Computed values

BrGdH (space group R3̄m) | r2SCAN+rVV10 | cell volume V (hexagonal axes, Z = 6) 376.2 Å³ | volume per atom 20.90 Å³
GeHfO₃ (space group Pm3̄m) | PET-OMAD-S (machine-learned potential) | unit-cell volume (Z = 1) 66.70 Å³ | volume per atom 13.34 Å³
AgAuIn₂Zr₈ (space group C2/m) | PBEsol | cell volume (Z = 2) 500.4 Å³ | volume per atom 20.85 Å³
LiNaOS (space group P3m1) | PBE | cell volume V 136.7 Å³ | number of atoms in the cell 8 | volume per atom 17.08 Å³